Simulation summary

Sc₂IrGe₃ (space group Cm)
functional: r2SCAN
calculated band gap: 0.00 eV